Calculated properties

trigonal SrCmAtO<sub>6</sub> (P-31c) | DFT-r2SCAN | total magnetic moment 0.00 μB per formula unit